First-principles data

Calculations on RuTaO4 [I41md] with DFT-r2SCAN (remark: the magnetic order is undecided) yield a total magnetic moment per formula unit of 1.00 μB. With DFT-PBE, we obtain for spinel ZnCr2S4 [Fd-3m] (remark: in its own antiferromagnetic order) a net moment m per formula unit of 0.00 μB. With DFT-r2SCAN, we obtain for o-HoMnO3 (remark: 4f moments left out) a total spin moment of 0.00 μB per formula unit. With r2SCAN+rVV10, we obtain for K2Ba5F12 [P1] a net magnetic moment of 0.00 μB per formula unit. Calculations on Fe5NiAl6 [Cmmm] with DFT-PBEsol yield a total spin moment of 2.43 μB per formula unit. With DFT-r2SCAN, we obtain for Cs2Cu2SnS4 [Ibam] a net magnetic moment of 0.00 μB/formula unit. With DFT-r2SCAN, we obtain for PbBi2O3(TeO3) [Cmc21] a magnetic moment of 0.00 μB/formula unit. With rev-vdW-DF2, we obtain for half-Heusler MnPtSn a net magnetic moment of 3.6 μB/formula unit. With DFT-r2SCAN, we obtain for KBaMn4Cu2As5 [I4mm] a magnetic moment per formula unit of 0.00 μB. With LDA (VWN), we obtain for NaTbO2 [I41/amd] (remark: other calculations of this phase find no net moment) a magnetic moment per formula unit of 6.0 μB. Calculations on AlSbO4 [Pbcn] with DFT-r2SCAN yield a magnetic moment of 0.00 μB per formula unit. Calculations on Eu2H3Cl [P-3m1] with mTASK yield a net moment per formula unit of 14.00 μB.